Simulation summary

rhombohedral Sc₂GaAlS₆ (R3, rhombohedral) was studied in DFT (LDA), where its volume of the conventional unit cell (hexagonal axes, 30 atoms) equals 560.4 Å³.

orthorhombic CdMnZnS₃ (Imm2, orthorhombic) was studied in DFT (LDA) (remark: not the ground state), where its volume of the conventional unit cell equals 253.2 Å³ and its number of atoms in the cell equals 12.

Within DFT-HSE06, KLaO2 (R-3m) is found to have a volume of the conventional unit cell (hexagonal axes) of 223.1 Å³ and a number of formula units Z of 3.

tetragonal IrNiCu₄ (P4/mmm, tetragonal) was studied in DFT-PBEsol, where its volume of the conventional unit cell equals 70.30 Å³, its number of formula units Z equals 1 and its volume per atom equals 11.72 Å³.

3C-SiC (F-43m) was studied in AM05, where its volume of the conventional unit cell (8 atoms) equals 82.91 Å³ and its volume per atom equals 10.36 Å³.

α-BiB3O6 (C2) was studied in revTPSS, where its volume of the conventional unit cell (Z = 2) equals 237.6 Å³.

monoclinic In₃AlP₃As (Cm, monoclinic) was studied in DFT-PBEsol, where its volume of the conventional unit cell equals 394.1 Å³, its number of atoms in the cell equals 16 and its volume per atom equals 24.63 Å³.

monoclinic La₂NI₃ (C2/c, monoclinic) was studied in DFT-r2SCAN, where its volume of the conventional unit cell equals 794.4 Å³ and its number of formula units Z equals 4.

ScB3N4 (P-4m2) was studied in DFT-r2SCAN, where its volume of the conventional unit cell (8 atoms) equals 60.57 Å³.

orthorhombic Sn₂GeSi (Pmm2, orthorhombic) was studied in PET-OMAD-S (machine-learned potential), where its volume of the conventional unit cell equals 110.2 Å³ and its number of atoms in the cell equals 4.

Within r²SCAN+U, triclinic MgNi₃B₄O₁₀ (P1, triclinic) is found to have a volume of the conventional unit cell (Z = 1) of 169.0 Å³ and a volume per atom of 9.390 Å³.

Within DFT-r2SCAN, Al2BNP2 (Cm) is found to have a volume of the conventional unit cell of 166.9 Å³ and a number of formula units Z of 2.

trigonal CaZr₈Mo₄Sn₃B₂₀ (P3̄m1, trigonal) was studied in DFT-r2SCAN, where its volume of the conventional unit cell equals 880.6 Å³ and its number of formula units Z equals 2.

Within PET-MAD-S 1.6 (machine-learned potential), tetragonal Mg₂Hg₃Se₅ (I4̄m2, tetragonal) is found to have a volume of the conventional unit cell of 566.9 Å³ and a number of atoms in the cell of 20.

monoclinic Zn₂Sn₂As₃P (C2, monoclinic) was studied in DFT-r2SCAN, where its volume of the conventional unit cell equals 393.3 Å³ and its number of formula units Z equals 2.

In3Ga2As4Sb (Imm2) was studied in DFT-PBE, where its volume of the conventional unit cell (20 atoms) equals 579.4 Å³.

Within r²SCAN+D4, monoclinic Si₂OF₆ (C2/m, monoclinic) is found to have a volume of the conventional unit cell of 255.8 Å³ and a number of formula units Z of 2.

monoclinic C₆H₃ClF₃NO (P2₁/c, monoclinic) was studied in r²SCAN+rVV10, where its volume of the conventional unit cell (Z = 4) equals 676.8 Å³ and its volume per atom equals 11.28 Å³.

hexagonal LaGaGe (P6̄m2, hexagonal) was studied in DFT-PBE, where its volume of the conventional unit cell equals 70.86 Å³ and its number of atoms in the cell equals 3.

rhombohedral Ba₂SrIn₄O₉ (R32, rhombohedral) was studied in SevenNet-l3i5 (machine-learned potential), where its volume of the conventional unit cell (hexagonal axes) equals 760.1 Å³, its number of atoms in the cell equals 48 and its volume per atom equals 15.84 Å³.

orthorhombic In₅AlSb₆ (C222, orthorhombic) was studied in DFT-PBEsol, where its volume of the conventional unit cell equals 808.1 Å³ and its number of formula units Z equals 2.

Within DFT-r2SCAN, hexagonal Li₂SrCa₃ (P6/mmm, hexagonal) is found to have a volume of the conventional unit cell of 247.0 Å³ and a number of formula units Z of 1.

Within DFT-r2SCAN, delta-TiH2 (Fm-3m) is found to have a volume of the conventional unit cell (Z = 4) of 85.51 Å³.

Within DFT-r2SCAN, ZrTi5N6 (P-3m1) is found to have a volume of the conventional unit cell (Z = 1) of 118.9 Å³.

monoclinic K₃Ca₂SbO₆ (C2/m, monoclinic) was studied in DFT-r2SCAN, where its volume of the conventional unit cell equals 362.6 Å³ and its number of atoms in the cell equals 24.

Within DFT-r2SCAN, hexagonal Be₂ReN₃ (P6₃/mmc, hexagonal) is found to have a volume of the conventional unit cell of 99.00 Å³ and a number of formula units Z of 2.

Within DFT-PBEsol, Hf3Pd (Pm-3n) is found to have a volume of the conventional unit cell (Z = 2) of 153.2 Å³.

Within r²SCAN+rVV10, orthorhombic CuCo₂O₄ (Imma, orthorhombic) is found to have a volume of the conventional unit cell of 266.6 Å³, a number of formula units Z of 4 and a volume per atom of 9.520 Å³.

Within MACE-MPA-0 (machine-learned potential), rhombohedral Ta₂NbIn₂Se₆ (R32, rhombohedral) is found to have a volume of the conventional unit cell (hexagonal axes) of 802.8 Å³ and a number of formula units Z of 3.

Within r²SCAN+D3(BJ)-ATM, tetragonal Li₂LaGaO₄ (I4̄2m, tetragonal) is found to have a volume of the conventional unit cell of 183.2 Å³ and a number of atoms in the cell of 16.

Si3C2Sn (Cm) was studied in DFT-r2SCAN, where its volume of the conventional unit cell (24 atoms) equals 384.6 Å³.

Within r²SCAN+rVV10, hexagonal Cs₂NiI₆ (P6₃mc, hexagonal) is found to have a volume of the conventional unit cell (18 atoms) of 697.5 Å³.